crystal  symmetry  theory  result
rhombohedral Sr3Y3MgSe8  R-3m  r2SCAN+rVV10  interband imaginary permittivity ε″ at 0.5 eV 0.29; interband imaginary permittivity ε″ at 0.75 eV 0.05; interband imaginary permittivity ε″ at 1 eV 0.02; interband imaginary permittivity ε″ at 1.25 eV 0.31; interband imaginary permittivity ε″ at 1.5 eV 0.68; interband imaginary permittivity ε″ at 2 eV 0.17
monoclinic Zr2RuGe2  C2/m  r2SCAN  interband imaginary permittivity ε″ at 3 eV 15; interband imaginary permittivity ε″ at 5 eV 11
PtRhTe3  R-3m  r2SCAN+rVV10  interband imaginary permittivity ε″ at 3 eV 11; interband imaginary permittivity ε″ at 5 eV 6.2
orthorhombic SrMg2Pd  Cmcm  r2SCAN  interband imaginary permittivity ε″ at 0.5 eV 77; interband imaginary permittivity ε″ at 0.75 eV 43; interband imaginary permittivity ε″ at 1 eV 29; interband imaginary permittivity ε″ at 1.25 eV 25; interband imaginary permittivity ε″ at 1.5 eV 13; interband imaginary permittivity ε″ at 2 eV 7.2